1. Hf6IrGa2 (P-62m): DFT-r2SCAN mean atoms-in-molecules (AIM) basin volume for Hf 17.4 Å³, mean atoms-in-molecules (AIM) basin volume for Ir 26.4 Å³, mean atoms-in-molecules (AIM) basin volume for Ga 23.4 Å³